First-principles data

Crystal  Space group  Theory  N(EF) [per eV per atom]
NaCu3Ru4O12  Im-3  r2SCAN+U  0.26
MgScHfS4  Imma  r²SCAN  0.37
SrPd2SbAs  P4/nmm  r²SCAN  0.44
SrPdIn2Si  I4mm  r²SCAN  0.36
Ba6Rh2PtAu  R3  r²SCAN  0.68
KRu4O8  I4/m  r²SCAN  0.30
Ba2Cu3Zn  Fmmm  r²SCAN  0.64
Y2GeS  I41/amd  r²SCAN  0.14